Computed values

Crystal, Symmetry, Theory, Result, expt.
Al5Sb3Te3, "Pmm2, No. 25", r2SCAN+rVV10, G-modulus 23.2 GPa; Young's modulus of elasticity 58.6 GPa; transverse contraction ratio 0.26; density ρ 4.36 g/cm3; B 41.3 GPa; elastic anisotropy index Aᵁ 0.94, -
BaRh6Si4, "P-6m2, No. 187", r2SCAN meta-GGA, G-modulus 84.5 GPa; Young's modulus of elasticity 220 GPa; transverse contraction ratio 0.30; density ρ 8.67 g/cm3; B 187 GPa; elastic anisotropy index Aᵁ 0.17, -
C12H23NO6, "P1, No. 1", r2SCAN+rVV10, G-modulus 5.6 GPa; Young's modulus of elasticity 14.7 GPa; transverse contraction ratio 0.30; density ρ 1.31 g/cm3; B 12.2 GPa; elastic anisotropy index Aᵁ 1.6, -
Sc2ZrN3, "P-3m1, No. 164", r2SCAN meta-GGA, G-modulus 174 GPa; Young's modulus of elasticity 416 GPa, -
LuYO3, "P63/mmc, No. 194", r2SCAN meta-GGA, G-modulus 67 GPa; Young's modulus of elasticity 176 GPa, -
PrCu4Ag, "F-43m, No. 216", r2SCAN meta-GGA, G-modulus 35 GPa; Young's modulus of elasticity 96 GPa, -
C16H8O8Th, "C2/c, No. 15", r2SCAN+rVV10, G-modulus 9.2 GPa; Young's modulus of elasticity 24.7 GPa; transverse contraction ratio 0.34; density ρ 2.15 g/cm3; B 18.0 GPa; elastic anisotropy index Aᵁ 22, -
BaSrSb2As2, "Pm, No. 6", r2SCAN+rVV10, G-modulus 23.6 GPa; Young's modulus of elasticity 59.3 GPa; transverse contraction ratio 0.26; density ρ 5.63 g/cm3; B 40.0 GPa; elastic anisotropy index Aᵁ 0.57, -
CsDySb2Te5, "Pnma, No. 62", r2SCAN+rVV10, G-modulus 15 GPa; Young's modulus of elasticity 39 GPa, -
Na5WO4N, "Cmc21, No. 36", r2SCAN meta-GGA, G-modulus 38.0 GPa; Young's modulus of elasticity 95.1 GPa; transverse contraction ratio 0.25; density ρ 4.20 g/cm3; B 63.9 GPa; elastic anisotropy index Aᵁ 0.28, -
K6Ba2SrTe6, R-3, r2SCAN+rVV10, G-modulus 9 GPa; Young's modulus of elasticity 25 GPa, -
Mg3Ga2Se6, "P1, No. 1", r2SCAN+rVV10, G-modulus 19 GPa; Young's modulus of elasticity 48 GPa, -
Cs2KSmCl6, "Fm-3m, No. 225", r2SCAN+rVV10, G-modulus 8.8 GPa; Young's modulus of elasticity 23.0 GPa; transverse contraction ratio 0.31; density ρ 3.17 g/cm3; B 20.4 GPa; elastic anisotropy index Aᵁ 4.8, -
Cs3Mg2F7, "I4/mmm, No. 139", r2SCAN meta-GGA, G-modulus 23 GPa; Young's modulus of elasticity 60 GPa, -
Sc4AlN3, "P63/mmc, No. 194", r2SCAN meta-GGA, G-modulus 111 GPa; Young's modulus of elasticity 267 GPa; transverse contraction ratio 0.20; density ρ 3.76 g/cm3; B 147 GPa; elastic anisotropy index Aᵁ 0.03, -
SrPdIn2Sn, I4mm, r2SCAN meta-GGA, G-modulus 23.6 GPa; Young's modulus of elasticity 62.7 GPa; transverse contraction ratio 0.33; density ρ 7.01 g/cm3; B 59.1 GPa; elastic anisotropy index Aᵁ 0.36, -
BaZn2(BO3)2, "P-1, No. 2", r2SCAN meta-GGA, G-modulus 25.4 GPa; Young's modulus of elasticity 68.9 GPa; transverse contraction ratio 0.36; density ρ 4.34 g/cm3; B 65.8 GPa; elastic anisotropy index Aᵁ 3.1, -
Sc2AsS, "R-3m, No. 166", r2SCAN meta-GGA, G-modulus 66 GPa; Young's modulus of elasticity 160 GPa, -
thortveitite-type manganese(II) pyrovanadate, -, r2SCAN+U, G-modulus 34.0 GPa; Young's modulus of elasticity 91.6 GPa; transverse contraction ratio 0.35; density ρ 3.84 g/cm3; B 93.3 GPa; elastic anisotropy index Aᵁ 0.96, "density 3.8 g/cm³ (thortveitite type, X-ray)"
C12H10Cl2Cu2N2, P21/c, r2SCAN+rVV10, G-modulus 5.9 GPa; Young's modulus of elasticity 15.9 GPa; transverse contraction ratio 0.36; density ρ 2.19 g/cm3; B 17.9 GPa; elastic anisotropy index Aᵁ 2.7, -
CaIrAs, "Cmcm, No. 63", r2SCAN meta-GGA, G-modulus 58.5 GPa; Young's modulus of elasticity 149 GPa; transverse contraction ratio 0.27; density ρ 8.96 g/cm3; B 106 GPa; elastic anisotropy index Aᵁ 0.63, -
LaScNi2Al4, "Amm2, No. 38", r2SCAN meta-GGA, G-modulus 44.7 GPa; Young's modulus of elasticity 114 GPa; transverse contraction ratio 0.27; density ρ 4.77 g/cm3; B 76.4 GPa; elastic anisotropy index Aᵁ 1.7, -
CuZn6Be8InS16, R3m, r2SCAN meta-GGA, G-modulus 44 GPa; Young's modulus of elasticity 112 GPa, -
Mo2RhB2, "Pnnm, No. 58", r2SCAN meta-GGA, G-modulus 156 GPa; Young's modulus of elasticity 401 GPa, -